Calculated properties

HSE06 hybrid DFT run on Te3SeO8 (space group C2), at 2 GPa finished: largest Se–ligand distance in the first coordination shell = 1.676 Å, ΔV/V0 = -5.478 %